Computed values

Q: What does HSE06 hybrid DFT give for NaTlN [C2/m]?
A: The theoretical band-gap energy (incl. SOC) is 0.00 eV.

Q: What does r²SCAN+rVV10 give for ZnAu<sub>2</sub>GeTe<sub>4</sub> [#121]?
A: The theoretical band-gap energy (incl. SOC) is 0.00 eV.